{"formula": "plutonium copper silicide Pu3Cu2Si3", "sg": "Cmcm", "xc": "r2SCAN", "total magnetic moment [μB/formula unit]": 16.31}
{"formula": "cesium lithium chromium chloride Cs2LiCrCl6", "sg": "P-3m1", "xc": "r²SCAN+U+rVV10", "total magnetic moment [μB/formula unit]": 0.00}
{"formula": "EuCl2", "sg": "Fm-3m", "xc": "r²SCAN+rVV10", "total magnetic moment [μB/formula unit]": 7.00}
{"formula": "platinum disulfide (PtS2)", "sg": "R-3m", "xc": "r²SCAN+D4", "total magnetic moment [μB/formula unit]": 0.00}
{"formula": "L12 Al3Tm", "xc": "r2SCAN", "remark": "other calculations of this phase find no net moment", "total magnetic moment [μB/formula unit]": 1.51}
{"formula": "ClGaHP", "sg": "P-3m1", "xc": "HSE06+D3", "total magnetic moment [μB/formula unit]": 0.00}
{"formula": "Ti-Co-Ir-Al compound TiCoIrAl", "sg": "P4mm", "xc": "vdW-DF-cx", "total magnetic moment [μB/formula unit]": 0.39}
{"formula": "Ag3BrI2", "sg": "Immm", "xc": "r²SCAN+rVV10", "total magnetic moment [μB/formula unit]": 0.00}
{"formula": "indium gallium aluminum oxide InGa2AlO6", "sg": "R3", "xc": "r2SCAN", "total magnetic moment [μB/formula unit]": 0.00}
{"formula": "HfZrB2O", "sg": "R3m", "xc": "r2SCAN", "total magnetic moment [μB/formula unit]": 0.00}
{"formula": "Ba-Tb-Rh-Ir compound Ba4Tb8Rh12Ir11", "sg": "P2/m", "xc": "r2SCAN", "remark": "4f moments left out", "total magnetic moment [μB/formula unit]": 0.00}
{"formula": "Ti-Ir-Be-Zn compound Ti2Ir4BeZn", "sg": "R-3m", "xc": "r2SCAN", "total magnetic moment [μB/formula unit]": 0.00}
{"formula": "zirconium vanadium silicide Zr2V3Si", "sg": "P63/mmc", "xc": "r2SCAN", "total magnetic moment [μB/formula unit]": 1.09}
{"formula": "strontium calcium palladium oxide Sr24Ca7PdO32", "sg": "R3m", "xc": "r2SCAN", "total magnetic moment [μB/formula unit]": 0.00}
{"formula": "AsCdCs4CuSn", "sg": "Pmma", "xc": "r2SCAN", "total magnetic moment [μB/formula unit]": 0.00}
{"formula": "TaTiVZrS8", "sg": "P2/m", "xc": "SOGGA11", "remark": "another spin order may be lower", "total magnetic moment [μB/formula unit]": 1.65}
{"formula": "Ru-In compound RuIn3", "sg": "P42/mnm", "xc": "r2SCAN", "total magnetic moment [μB/formula unit]": 0.00}
{"formula": "LaTi2InC", "sg": "P4/mmm", "xc": "SCAN+rVV10", "remark": "another spin order may be lower", "total magnetic moment [μB/formula unit]": 1.60}
{"formula": "Ag4O6TeZn", "sg": "P3112", "xc": "HSE06", "total magnetic moment [μB/formula unit]": 0.00}
{"formula": "Zr-Cd-In compound ZrCdIn2", "sg": "P4/mmm", "xc": "PBEsol", "total magnetic moment [μB/formula unit]": 0.00}
{"formula": "barium cobalt chloride BaCoCl4", "sg": "I41/amd", "xc": "r²SCAN+U+rVV10", "total magnetic moment [μB/formula unit]": 0.00}
{"formula": "lutetium copper oxide LuCuO3", "sg": "P63cm", "xc": "r²SCAN+U+rVV10", "total magnetic moment [μB/formula unit]": 0.00}
{"formula": "Hf-Co-Ga compound Hf2Co3Ga4", "sg": "Fmmm", "xc": "r2SCAN", "total magnetic moment [μB/formula unit]": 0.00}
{"formula": "L12 FeNi3", "sg": "Pm-3m", "xc": "PBE", "total magnetic moment [μB/formula unit]": 4.73}
{"formula": "barium bismuth uranium oxide Ba2BiUO6", "sg": "R-3", "xc": "r2SCAN", "total magnetic moment [μB/formula unit]": 0.00}
{"formula": "VCo4Al3", "sg": "P4/mmm", "xc": "HISS", "remark": "doubtful: the cell isn't fully relaxed; another spin order may be lower", "total magnetic moment [μB/formula unit]": 5.23}
{"formula": "Fe-Co-Ni compound Fe2CoNi", "sg": "Pmma", "xc": "PBEsol", "remark": "another spin order may be lower", "total magnetic moment [μB/formula unit]": 6.93}
{"formula": "vanadium tin sulfide VSn4S10", "sg": "P-3m1", "xc": "rVV10", "remark": "another spin order may be lower", "total magnetic moment [μB/formula unit]": 1.01}
{"formula": "Ta-Nb-W-Co compound TaNbW2Co12", "sg": "Fmm2", "xc": "r2SCAN", "remark": "another spin order may be lower", "total magnetic moment [μB/formula unit]": 12.10}
{"formula": "Fe6AlSi", "sg": "P-6m2", "xc": "PBEsol+SOC", "remark": "another spin order may be lower", "total magnetic moment [μB/formula unit]": 11.84}
{"formula": "MoReS2Se2", "sg": "P-6m2", "xc": "PBE", "total magnetic moment [μB/formula unit]": 0.44}
{"formula": "tantalum oxide Ta3O2", "sg": "Aem2", "xc": "r²SCANh", "total magnetic moment [μB/formula unit]": 0.00}